r2SCAN gives BeAlAsTe (space group R3m) an average volume per atom of 22.9 A^3/atom.
PET-OMat-S (machine-learned potential) predicts that ordered In0.5Al0.5P0.75Sb0.25 (space group R3m) has an average volume per atom of 25.8 A^3/atom.
PET-OMat-S (machine-learned potential) gives ordered Ge1.5Si1.5C2 (space group Imm2) an average volume per atom of 13.1 A^3/atom.
r2SCAN+rVV10 gives NF3·HF (space group P-1) an average volume per atom of 12.0 A^3/atom.
PET-OMAD-S (machine-learned potential) gives Zr3C2 (space group R-3c) an average volume per atom of 15.1 A^3/atom.
HSE06 gives FrRb2Ag3P2 (space group R-3m) an average volume per atom of 30.5 A^3/atom.
r2SCAN predicts that Ti2Ni2Pt (space group P4/mbm) has an average volume per atom of 13.4 A^3/atom.
LDA gives GeC (space group Iba2) an average volume per atom of 11.1 A^3/atom.